First-principles data

compound; symmetry; case; method; remark; result; measured
silicon-I; -; Li_i center, in the growth that favours it most; r²SCAN with HSE06 band edges; -; "energy of formation for net charge +1 with the electron chemical potential at the VBM -0.21 eV; energy of formation for net charge 0 with the electron chemical potential at the VBM 0.91 eV"; -
Co1 Rh1 Si2 Y1; I-4m2; -; DFT-r2SCAN; -; volume 15.4 Å^3/atom; -
F12 Mn1 Ta2; P-1; -; r²SCAN+U+rVV10; -; total magnetic moment per atom 0.33 Bohr magnetons per atom; -
CaCl2-type CaBr2; Pnnm; -; vdW-DF3-opt2; -; ΔHf -2.09 eV/atom; formation enthalpy -161.3 kcal/mol
Sc2Te3; Fddd; -; r²SCAN+rVV10; -; "ratio of bulk to shear moduli (K/G) 1.48; longitudinal acoustic velocity 3.86 km s⁻¹; transverse wave speed cT 2.30 km s⁻¹; mean sound velocity vm 2.55 km s⁻¹; Debye temperature TD 245 K; minimum lattice thermal conductivity κ_min 0.49 W/m·K"; -
Co3 Pt2; P-3m1; -; EAM (force field); -; bulk modulus B 217 GPa; -
Cl6 N1 Y3; P-1; -; DFT-r2SCAN; -; "yttrium 4d occupation number per atom 1.4; yttrium 4d band centre (filled states only, valence band top at zero) -2.39 eV; nitrogen 2p occupation number per atom 4.1; nitrogen 2p band centre (filled states only, valence band top at zero) -0.57 eV; chlorine 3p occupation number per atom 5.4; chlorine 3p band centre (filled states only, valence band top at zero) -2.46 eV"; -
non-crystalline S0.4Ge0.35Sb0.25; -; -; r²SCAN+rVV10; a learned potential made the glass; "density ρ 4.316 g/cm^3; Young's modulus 31.791 GPa; mean coordination number ⟨r⟩ 2.977; average bond length 2.479 Å; formation energy -0.097 eV/atom"; -